{"formula": "C7H7Br2N", "sg": "P21/c", "xc": "HSE06", "computed lowest direct bandgap [eV]": 4.44, "computed SOC-corrected band gap [eV]": 4.39}